Simulation summary

1. Al7O9 in P21/m: r2SCAN meta-GGA unit-cell volume 670.1 Å³, number of formula units Z 4